Computed values

At the r2SCANh level, triclinic In24GaAl7N32 [No. 1] shows a magnetic moment per formula unit of 0.00 μB.
At the DFT (r2SCAN) level, LiYZn2 [Fm-3m] shows a net moment per formula unit of 0.00 μB.
According to DFT (r2SCAN), orthorhombic HoAlO3 [No. 62] (remark: 4f moments left out) has a net magnetic moment of 0.00 μB/formula unit.
At the DFT (r2SCAN) level, Ba2CrRuO6 [R-3m] shows a total spin moment per formula unit of 0.00 μB.
At the DFT (r2SCAN) level, monoclinic Cs2Ru2OF10 [No. 13] shows a magnetic moment per formula unit of 0.00 μB.
According to DFT (r2SCAN), DyPtAl [Pnma] (remark: 4f moments left out) has a net magnetic moment of 0.00 μB/formula unit.
According to DFT (r2SCAN), orthorhombic Hf2Zr3Ge5 [No. 63] has a magnetic moment of 0.00 μB/formula unit.
According to BEEF-vdW, tetragonal Na2Ti2As2O [No. 139] (remark: in its own antiferromagnetic order) has a total magnetic moment of 0.00 μB per formula unit.
According to DFT (r2SCAN), cubic Cd3BeSe4 [No. 215] has a net magnetic moment of 0.00 μB/formula unit.
At the DFT (PBEsol) level, orthorhombic TaMnIr2 [No. 47] (remark: not the ground state) shows a total magnetic moment of 0.00 μB/formula unit.
At the hybrid DFT (HSE06) level, tetragonal FeO [No. 131] shows a net magnetic moment of 0.00 μB/formula unit.
At the DFT (r2SCAN) level, orthorhombic Ba2CuCoN2 [No. 69] shows a magnetic moment of 0.00 μB/formula unit.
According to DFT (r2SCAN), monoclinic Ca(BF4)2 [No. 14] has a total magnetic moment of 0.00 μB per formula unit.
At the DFT (r2SCAN) level, orthorhombic Ba4FeTaO8 [No. 65] shows a net moment per formula unit of 0.00 μB.
According to HSE06+D3(BJ), monoclinic VZnBr4 [No. 12] (remark: not the ground state) has a magnetic moment per formula unit of 3.0 μB.
According to DFT (r2SCAN), cubic Nb3Zn3N [No. 227] has a magnetic moment of 0.00 μB per formula unit.